Calculated properties

AlN(10-10) on a Mg4Ta2O9(0001) substrate
functional: r2SCAN+rVV10 with HSE06 band edges
valence band lineup (AlN measured from Mg4Ta2O9): 1.95 eV
conduction band lineup (AlN measured from Mg4Ta2O9): 1.71 eV

F-43m CdTe(100) on P42/mnm TiO2(100), fit 2
functional: r2SCAN+rVV10 with HSE06 band edges
valence band lineup (CdTe measured from TiO2): 2.98 eV
conduction band lineup (CdTe measured from TiO2): 0.893 eV
lab value: the interface of TiO2 with CdTe: conduction band offset = 0.7 eV (CdTe's edge is the higher, from measured band energies plus literature band gaps, XPS and UPS)

hexagonal MoTe2(0001) on a Mg3Nb6O11(0001) substrate
functional: r2SCAN+rVV10 with HSE06 band edges
valence band lineup (MoTe2 measured from Mg3Nb6O11): -0.45 eV
conduction band lineup (MoTe2 measured from Mg3Nb6O11): -0.42 eV

TiO2(100) (P4_2/mnm) on an AgCu2PS4(010) substrate
functional: r2SCAN+rVV10 with HSE06 band edges
valence band lineup (TiO2 measured from AgCu2PS4): -2.27 eV
conduction band lineup (TiO2 measured from AgCu2PS4): -1.38 eV

CaTiO3(001) on an YScO3(100) substrate
functional: r2SCAN+rVV10 with HSE06 band edges
valence band lineup (CaTiO3 measured from YScO3): -0.112 eV
conduction band lineup (CaTiO3 measured from YScO3): -2.49 eV

Pm-3m LaAlO3(100) on P-43m Cu3NbS4(100)
functional: r2SCAN+rVV10 with HSE06 band edges
valence band lineup (LaAlO3 measured from Cu3NbS4): -1.60 eV
conduction band lineup (LaAlO3 measured from Cu3NbS4): 0.69 eV

SrZnO2(001) on a ZnO(11-20) substrate, fit 3
functional: r2SCAN+rVV10 with HSE06 band edges
valence band lineup (SrZnO2 measured from ZnO): -0.285 eV
conduction band lineup (SrZnO2 measured from ZnO): 1.05 eV

BeTe(100) on a ZnGeAs2(100) substrate, fit 2
functional: HSE06
remark: not checked against measurements
valence band lineup (BeTe measured from ZnGeAs2): 0.07 eV
conduction band lineup (BeTe measured from ZnGeAs2): 1.40 eV